orthorhombic SnGeTe2 (space group Pnma, orthorhombic), v_Ge center | r²SCAN+rVV10 with HSE06 band edges | (0/−1) defect level above the top of the valence band: 0.01 eV | (0/−1) defect level below the bottom of the conduction band: 0.58 eV | (−1/−2) defect level above the top of the valence band: 0.05 eV | (−1/−2) defect level below the bottom of the conduction band: 0.55 eV
tetragonal Ag2NiSiTe4 (space group I-42m, tetragonal) | DFT-r2SCAN | formation energy per atom: -0.06 eV/atom
C15H12CdN4O4 (space group P-1) | r²SCAN+rVV10 | second-order elastic constant C45: 6.1 GPa | second-order elastic constant C46: 2.5 GPa | second-order elastic constant C56: 5.5 GPa
trigonal K2CuIrH6 (space group P-3m1, trigonal), +0.5% equibiaxial strain in (0001) | DFT-r2SCAN | cell volume per atom: 14.0 Å³ per atom
La6AgSe5 (space group C2/m) | r²SCAN+rVV10 | formation energy per atom: -1.91 eV/atom
rhombohedral ScIn3AlN5 (space group R3m, rhombohedral) | DFT-PBEsol | lowest zone-center optical phonon frequency (negative if imaginary): 53.84 cm-1
rhombohedral CoNiCu2(11-20) surface (space group R3m, rhombohedral), film thickness 5.0 Å | DFT-HSE06 (remark: doubtful: it includes the strain energy of another functional's geometry) | E_surf: 1.58 J/m²
Rh/CdTe(001) Schottky junction | r²SCAN with HSE06 band edges (remark: this method failed a lab check: a barrier's change between two contacts on one III–V crystal; this method failed a lab check: a barrier's change between two nitrides or other such compounds on Si or Ge) | n-type barrier height: 0.378 eV | p-type barrier height: 0.865 eV